melt-quenched amorphous In$_{40}$O$_{60}$ by r2SCAN+rVV10 (remark: a learned potential made the glass) → constant-volume specific heat (harmonic approximation, 100 K) 0.165 J g⁻¹ K⁻¹, constant-volume specific heat (harmonic approximation, 150 K) 0.238 J g⁻¹ K⁻¹, constant-volume specific heat (harmonic approximation, 200 K) 0.292 J g⁻¹ K⁻¹, constant-volume specific heat (harmonic approximation, 250 K) 0.331 J g⁻¹ K⁻¹, constant-volume specific heat (harmonic approximation, 300 K) 0.359 J g⁻¹ K⁻¹, constant-volume specific heat (harmonic approximation, 400 K) 0.392 J g⁻¹ K⁻¹
melt-quenched amorphous Si$_{78}$O$_{10}$H$_{12}$ (ρ = 2.380 g/cm³) by r2SCAN+rVV10 (remark: a learned potential made the glass) → constant-volume specific heat (harmonic approximation, 500 K) 0.904 J g⁻¹ K⁻¹, constant-volume specific heat (harmonic approximation, 600 K) 0.939 J g⁻¹ K⁻¹
melt-quenched amorphous 67.5HfO$_{2}$·20.5Nb$_{2}$O$_{5}$·11.9Y$_{2}$O$_{3}$ by r2SCAN+rVV10 (remark: a learned potential made the glass) → constant-volume specific heat (harmonic approximation, 500 K) 0.403 J g⁻¹ K⁻¹, constant-volume specific heat (harmonic approximation, 600 K) 0.417 J g⁻¹ K⁻¹
a-Zr$_{54}$Ti$_{24}$Ni$_{22}$ by r²SCAN (remark: a learned potential made the glass) → constant-volume specific heat (harmonic approximation, 100 K) 0.233 J g⁻¹ K⁻¹, constant-volume specific heat (harmonic approximation, 150 K) 0.282 J g⁻¹ K⁻¹, constant-volume specific heat (harmonic approximation, 200 K) 0.305 J g⁻¹ K⁻¹, constant-volume specific heat (harmonic approximation, 250 K) 0.316 J g⁻¹ K⁻¹, constant-volume specific heat (harmonic approximation, 300 K) 0.322 J g⁻¹ K⁻¹, constant-volume specific heat (harmonic approximation, 400 K) 0.329 J g⁻¹ K⁻¹
melt-quenched amorphous Al$_{0.54}$La$_{0.46}$O$_{1.39}$N$_{0.073}$ by r2SCAN+rVV10 (remark: a learned potential made the glass) → constant-volume specific heat (harmonic approximation, 500 K) 0.531 J g⁻¹ K⁻¹, constant-volume specific heat (harmonic approximation, 600 K) 0.551 J g⁻¹ K⁻¹
melt-quenched amorphous Ge$_{34}$Se$_{66}$ by r2SCAN+rVV10 (remark: a learned potential made the glass) → constant-volume specific heat (harmonic approximation, 500 K) 0.318 J g⁻¹ K⁻¹, constant-volume specific heat (harmonic approximation, 600 K) 0.320 J g⁻¹ K⁻¹
melt-quenched amorphous Si$_{0.72}$Ca$_{0.28}$O$_{1.316}$N$_{0.269}$ by r2SCAN+rVV10 (remark: a learned potential made the glass) → constant-volume specific heat (harmonic approximation, 100 K) 0.268 J g⁻¹ K⁻¹, constant-volume specific heat (harmonic approximation, 150 K) 0.418 J g⁻¹ K⁻¹, constant-volume specific heat (harmonic approximation, 200 K) 0.541 J g⁻¹ K⁻¹, constant-volume specific heat (harmonic approximation, 250 K) 0.641 J g⁻¹ K⁻¹, constant-volume specific heat (harmonic approximation, 300 K) 0.723 J g⁻¹ K⁻¹, constant-volume specific heat (harmonic approximation, 400 K) 0.845 J g⁻¹ K⁻¹
amorphous Ge6Se74Te20 by r2SCAN+rVV10 (remark: a learned potential made the glass) → constant-volume specific heat (harmonic approximation, 100 K) 0.211 J g⁻¹ K⁻¹, constant-volume specific heat (harmonic approximation, 150 K) 0.243 J g⁻¹ K⁻¹, constant-volume specific heat (harmonic approximation, 200 K) 0.258 J g⁻¹ K⁻¹, constant-volume specific heat (harmonic approximation, 250 K) 0.266 J g⁻¹ K⁻¹, constant-volume specific heat (harmonic approximation, 300 K) 0.271 J g⁻¹ K⁻¹, constant-volume specific heat (harmonic approximation, 400 K) 0.276 J g⁻¹ K⁻¹
melt-quenched amorphous Ge$_{33}$Sb$_{20}$Se$_{47}$ by r2SCAN+rVV10 (remark: a learned potential made the glass) → constant-volume specific heat (harmonic approximation, 100 K) 0.213 J g⁻¹ K⁻¹, constant-volume specific heat (harmonic approximation, 150 K) 0.249 J g⁻¹ K⁻¹, constant-volume specific heat (harmonic approximation, 200 K) 0.266 J g⁻¹ K⁻¹, constant-volume specific heat (harmonic approximation, 250 K) 0.275 J g⁻¹ K⁻¹, constant-volume specific heat (harmonic approximation, 300 K) 0.280 J g⁻¹ K⁻¹, constant-volume specific heat (harmonic approximation, 400 K) 0.285 J g⁻¹ K⁻¹
melt-quenched amorphous 29Al$_{2}$O$_{3}$·23.7La$_{2}$O$_{3}$·36.6HfO$_{2}$·10.7ZrO$_{2}$ by r2SCAN+rVV10 (remark: a learned potential made the glass) → constant-volume specific heat (harmonic approximation, 100 K) 0.157 J g⁻¹ K⁻¹, constant-volume specific heat (harmonic approximation, 150 K) 0.236 J g⁻¹ K⁻¹, constant-volume specific heat (harmonic approximation, 200 K) 0.299 J g⁻¹ K⁻¹, constant-volume specific heat (harmonic approximation, 250 K) 0.347 J g⁻¹ K⁻¹, constant-volume specific heat (harmonic approximation, 300 K) 0.382 J g⁻¹ K⁻¹, constant-volume specific heat (harmonic approximation, 400 K) 0.428 J g⁻¹ K⁻¹
melt-quenched amorphous Ag$_{15}$Ge$_{9}$Te$_{56}$S$_{20}$ by r2SCAN+rVV10 (remark: a learned potential made the glass) → constant-volume specific heat (harmonic approximation, 100 K) 0.190 J g⁻¹ K⁻¹, constant-volume specific heat (harmonic approximation, 150 K) 0.215 J g⁻¹ K⁻¹, constant-volume specific heat (harmonic approximation, 200 K) 0.227 J g⁻¹ K⁻¹, constant-volume specific heat (harmonic approximation, 250 K) 0.234 J g⁻¹ K⁻¹, constant-volume specific heat (harmonic approximation, 300 K) 0.238 J g⁻¹ K⁻¹, constant-volume specific heat (harmonic approximation, 400 K) 0.242 J g⁻¹ K⁻¹
melt-quenched amorphous Al$_{0.8}$B$_{0.2}$O$_{1.018}$N$_{0.321}$ by r2SCAN+rVV10 (remark: a learned potential made the glass) → constant-volume specific heat (harmonic approximation, 500 K) 1.05 J g⁻¹ K⁻¹, constant-volume specific heat (harmonic approximation, 600 K) 1.11 J g⁻¹ K⁻¹
melt-quenched amorphous 28.2La$_{2}$O$_{3}$·35.9HfO$_{2}$·35.9SrO by r2SCAN+rVV10 (remark: a learned potential made the glass) → constant-volume specific heat (harmonic approximation, 100 K) 0.165 J g⁻¹ K⁻¹, constant-volume specific heat (harmonic approximation, 150 K) 0.230 J g⁻¹ K⁻¹, constant-volume specific heat (harmonic approximation, 200 K) 0.275 J g⁻¹ K⁻¹, constant-volume specific heat (harmonic approximation, 250 K) 0.305 J g⁻¹ K⁻¹, constant-volume specific heat (harmonic approximation, 300 K) 0.326 J g⁻¹ K⁻¹, constant-volume specific heat (harmonic approximation, 400 K) 0.350 J g⁻¹ K⁻¹
a-Ti$_{59}$Zr$_{24}$Co$_{17}$ by r²SCAN (remark: a learned potential made the glass) → constant-volume specific heat (harmonic approximation, 100 K) 0.263 J g⁻¹ K⁻¹, constant-volume specific heat (harmonic approximation, 150 K) 0.332 J g⁻¹ K⁻¹, constant-volume specific heat (harmonic approximation, 200 K) 0.364 J g⁻¹ K⁻¹, constant-volume specific heat (harmonic approximation, 250 K) 0.381 J g⁻¹ K⁻¹, constant-volume specific heat (harmonic approximation, 300 K) 0.391 J g⁻¹ K⁻¹, constant-volume specific heat (harmonic approximation, 400 K) 0.401 J g⁻¹ K⁻¹